First-principles data

With DFT-r2SCAN, we obtain for Ca2LaRuO6 (Pc, monoclinic) a phonon entropy Sph(50 K) of 14 J/(mol K), a phonon entropy Sph(100 K) of 53 J/(mol K), a phonon entropy Sph(200 K) of 140 J/(mol K), a phonon entropy Sph(298 K) of 212 J/(mol K), a phonon entropy Sph(600 K) of 367 J/(mol K) and a phonon entropy Sph(1000 K) of 489 J/(mol K).
With r²SCAN+U, we obtain for 6H-Ba3Cr2WO9 (P63/mmc, hexagonal) a molar heat capacity at constant volume at 50 K of 54 J/(mol K), a molar heat capacity at constant volume at 100 K of 130 J/(mol K), a molar heat capacity at constant volume at 200 K of 238 J/(mol K), a molar heat capacity at constant volume at 298 K of 296 J/(mol K), a molar heat capacity at constant volume at 600 K of 350 J/(mol K) and a molar heat capacity at constant volume at 1000 K of 364 J/(mol K).
With DFT-r2SCAN, we obtain for Ba2CaPt2 (Immm, orthorhombic) an E_hull of 101 meV atom⁻¹, an E_coh of 4.24 eV/atom, a density of states at the Fermi level of 0.49 per eV per atom, a bare Sommerfeld coefficient of 5.75 mJ/(mol K²), a calculated density of 7.56 g/cm^3 and a formation enthalpy with spin-orbit coupling of -0.688 eV/atom.
Calculations on TiNiIn (P-62m, hexagonal) with DFT-r2SCAN yield an E_hull of 75 meV atom⁻¹, an E_coh of 4.22 eV/atom, a density of states at the Fermi level of 0.49 per eV per atom, a bare Sommerfeld coefficient of 3.45 mJ/(mol K²) and a calculated density of 7.77 g/cm^3.